Computed values

| Compound | Symmetry | Method | Result |
|---|---|---|---|
| La<sub>4</sub>N<sub>2</sub>Te<sub>3</sub> | C2/c, No. 15 | r2SCAN+rVV10 | mean Bader charge on lanthanum atoms 1.79 e; mean Bader charge on nitrogen atoms -1.71 e; mean Bader charge on tellurium atoms -1.25 e |
| MgCo4O8 | C2/m | r2SCAN+U | mean Bader charge on magnesium atoms 1.77 e; mean Bader charge on cobalt atoms 1.58 e; mean Bader charge on oxygen atoms -1.01 e |
| LaRhIrAs<sub>2</sub> | P4/nmm, No. 129 | r2SCAN | mean Bader charge on lanthanum atoms 1.61 e; mean Bader charge on rhodium atoms -0.40 e; mean Bader charge on iridium atoms -0.82 e; mean Bader charge on arsenic atoms -0.20 e |
| ScPd<sub>3</sub>Sn<sub>2</sub> | Cmmm, No. 65 | r2SCAN | mean Bader charge on scandium atoms 1.64 e; mean Bader charge on palladium atoms -0.77 e; mean Bader charge on tin atoms 0.33 e |
| La<sub>5</sub>O<sub>4</sub>(SeO<sub>3</sub>)<sub>2</sub>Br<sub>3</sub> | C2/m, No. 12 | r2SCAN | mean Bader charge on lanthanum atoms 2.17 e; mean Bader charge on selenium atoms 2.09 e; mean Bader charge on bromine atoms -0.74 e; mean Bader charge on oxygen atoms -1.28 e |
| Cu<sub>2</sub>SnP | Pmmn, No. 59 | r2SCAN | mean Bader charge on copper atoms 0.10 e; mean Bader charge on tin atoms 0.33 e; mean Bader charge on phosphorus atoms -0.53 e |
| BaCuZnSn<sub>2</sub> | I-4m2, No. 119 | r2SCAN | mean Bader charge on barium atoms 1.24 e; mean Bader charge on copper atoms -0.26 e; mean Bader charge on zinc atoms -0.02 e; mean Bader charge on tin atoms -0.48 e |
| EuIr<sub>4</sub>In<sub>2</sub>Ge<sub>4</sub> | I-42m, No. 121 | r2SCAN | mean Bader charge on europium atoms 1.41 e; mean Bader charge on iridium atoms -1.02 e; mean Bader charge on indium atoms 0.68 e; mean Bader charge on germanium atoms 0.33 e |